| crystal | space group | method | result |
|---|---|---|---|
| Ba6OSe3S2 | #12 | r2SCAN+rVV10 | magnitude of e²qQ/h at the S site 1.07 MHz; highest nuclear quadrupole resonance frequency of sulfur 0.554 MHz |
| KTc2O2F9 | #13 | r2SCAN+rVV10 | magnitude of e²qQ/h at the Tc site 59.8 MHz; highest nuclear quadrupole resonance frequency of technetium 9.97 MHz; principal component of the electric field gradient at the oxygen site -4.39 ×10²¹ V/m²; electric field gradient asymmetry η at the oxygen nucleus 0.09; magnitude of e²qQ/h at the O site 2.72 MHz; highest nuclear quadrupole resonance frequency of oxygen 0.814 MHz |